Simulation summary

formula & symmetry & functional & result \\
\hline
cubic Laves phase Mg$_{2}$Pr & - & r2SCAN & plasma energy 3.44 eV; root mean square (RMS) electron velocity on the Fermi surface 3.63 ×10⁵ m/s; figure of merit ρ$_{0λ}$ 16.1 ×10⁻¹⁶ Ω m² \\
SnCuPd$_{4}$ & C2/m & r2SCAN & plasma energy 6.05 eV; root mean square (RMS) electron velocity on the Fermi surface 7.44 ×10⁵ m/s; figure of merit ρ$_{0λ}$ 10.4 ×10⁻¹⁶ Ω m²; lowest Drude plasma frequency 5.61 eV; largest principal value of ω$_{p}$ 6.31 eV; figure of merit ρλ along the optimal transport axis 9.69 ×10⁻¹⁶ Ω m² \\
AuSc$_{2}$Y & Cmcm & r2SCAN & plasma energy 2.27 eV; root mean square (RMS) electron velocity on the Fermi surface 2.40 ×10⁵ m/s; figure of merit ρ$_{0λ}$ 25.9 ×10⁻¹⁶ Ω m²; lowest Drude plasma frequency 1.00 eV; largest principal value of ω$_{p}$ 3.38 eV; figure of merit ρλ along the optimal transport axis 12.7 ×10⁻¹⁶ Ω m² \\
InV$_{2}$ & I4/mmm & r2SCAN & plasma energy 2.76 eV; root mean square (RMS) electron velocity on the Fermi surface 2.06 ×10⁵ m/s; figure of merit ρ$_{0λ}$ 13.8 ×10⁻¹⁶ Ω m²; lowest Drude plasma frequency 1.20 eV; largest principal value of ω$_{p}$ 3.28 eV; figure of merit ρλ along the optimal transport axis 9.92 ×10⁻¹⁶ Ω m² \\
GaZnCa$_{6}$ & I4/mmm & r2SCAN & plasma energy 3.29 eV; root mean square (RMS) electron velocity on the Fermi surface 4.66 ×10⁵ m/s; figure of merit ρ$_{0λ}$ 23.0 ×10⁻¹⁶ Ω m²; lowest Drude plasma frequency 2.71 eV; largest principal value of ω$_{p}$ 4.22 eV; figure of merit ρλ along the optimal transport axis 14.8 ×10⁻¹⁶ Ω m² \\
In$_{2}$AgIr$_{2}$La$_{5}$ & P4/mbm & r2SCAN & plasma energy 2.29 eV; root mean square (RMS) electron velocity on the Fermi surface 3.25 ×10⁵ m/s; figure of merit ρ$_{0λ}$ 36.2 ×10⁻¹⁶ Ω m²; lowest Drude plasma frequency 1.58 eV; largest principal value of ω$_{p}$ 3.28 eV; figure of merit ρλ along the optimal transport axis 20.2 ×10⁻¹⁶ Ω m² \\
FeMnTiHf & P4mm & r2SCAN & plasma energy 5.35 eV; root mean square (RMS) electron velocity on the Fermi surface 4.05 ×10⁵ m/s; figure of merit ρ$_{0λ}$ 7.97 ×10⁻¹⁶ Ω m²; lowest Drude plasma frequency 5.08 eV; largest principal value of ω$_{p}$ 5.48 eV; figure of merit ρλ along the optimal transport axis 7.28 ×10⁻¹⁶ Ω m² \\
La$_{6}$Ge$_{2}$TeSe$_{3}$ & C2/m & r²SCAN+rVV10 & plasma energy 3.15 eV; root mean square (RMS) electron velocity on the Fermi surface 5.78 ×10⁵ m/s; figure of merit ρ$_{0λ}$ 29.3 ×10⁻¹⁶ Ω m²; lowest Drude plasma frequency 2.97 eV; largest principal value of ω$_{p}$ 3.28 eV; figure of merit ρλ along the optimal transport axis 27.4 ×10⁻¹⁶ Ω m² \\